At the r2SCAN, from the elastic constants level, gadolinium indium oxide (GdIn31O48) (space group R-3) shows a polycrystalline P-wave velocity VP of 5.98 km s⁻¹, a shear-wave speed in the polycrystal of 3.00 km s⁻¹ and a Debye temperature θD calculated from elastic constants of 424 K.